Computed values

rhombohedral FeCuO3 [R-3]
functional: HSE06
remark: not the ground state
net moment per formula unit: 3.0 μB

CaCoGe2 [Cmcm]
functional: PBEsol
net moment per formula unit: 0.00 μB